First-principles data

Calculations on Ca4MgAl2Si3O14 (P1) with DFT-r2SCAN (remark: signs depend on the cell's orientation) yield a piezoelectric tensor component e11 of -0.10 C/m2, a piezoelectric tensor component e12 of 0.09 C/m2, a piezoelectric tensor component e13 of 0.07 C/m2, a piezoelectric tensor component e14 of -0.19 C/m2, a piezoelectric tensor component e15 of 0.04 C/m2 and a piezoelectric tensor component e16 of -0.02 C/m2.

Calculations on mercury cadmium sulfide (HgCdS2) (P3m1, #156) with r2SCAN+rVV10 and r2SCAN (remark: signs depend on the cell's orientation) yield a piezoelectric tensor component e15 of -0.31 C/m2, a piezoelectric tensor component e22 of 0.07 C/m2, a piezoelectric tensor component e31 of -0.34 C/m2 and a piezoelectric tensor component e33 of 0.58 C/m2.

Calculations on LaYO2(CN2) (P3m1) with DFT-r2SCAN (remark: signs depend on the cell's orientation) yield a piezoelectric tensor component e15 of 0.04 C/m2, a piezoelectric tensor component e22 of -0.08 C/m2, a piezoelectric tensor component e31 of -0.01 C/m2 and a piezoelectric tensor component e33 of -0.14 C/m2.

With DFT-r2SCAN, we obtain for beryllium tin nitride (BeSnN2) (I-42d, #122) (remark: signs depend on the cell's orientation) a piezoelectric tensor component e14 of 0.05 C/m2 and a piezoelectric tensor component e36 of 0.41 C/m2.

Calculations on indium aluminum nitride (InAl2N3) (Cc, #9) with DFT-r2SCAN (remark: signs depend on the cell's orientation) yield a piezoelectric tensor component e11 of 0.45 C/m2, a piezoelectric tensor component e12 of -0.52 C/m2, a piezoelectric tensor component e13 of 0.01 C/m2, a piezoelectric tensor component e15 of 0.31 C/m2, a piezoelectric tensor component e24 of 0.32 C/m2 and a piezoelectric tensor component e26 of -0.49 C/m2.

Calculations on chalcopyrite BeSiAs2 with DFT-r2SCAN (remark: signs depend on the cell's orientation) yield a piezoelectric tensor component e14 of -0.18 C/m2 and a piezoelectric tensor component e36 of -0.17 C/m2.

With r2SCAN+rVV10 and r2SCAN, we obtain for InGa2Sb3 (Cc) (remark: signs depend on the cell's orientation) a piezoelectric tensor component e11 of -0.16 C/m2, a piezoelectric tensor component e12 of 0.17 C/m2, a piezoelectric tensor component e13 of 0.00 C/m2, a piezoelectric tensor component e15 of -0.12 C/m2, a piezoelectric tensor component e24 of -0.11 C/m2 and a piezoelectric tensor component e26 of 0.16 C/m2.

Calculations on Fe2SeS (P4mm, #99) with r2SCAN+rVV10 and HSE06 (remark: signs depend on the cell's orientation) yield a piezoelectric tensor component e15 of -0.03 C/m2, a piezoelectric tensor component e31 of -0.10 C/m2 and a piezoelectric tensor component e33 of -0.01 C/m2.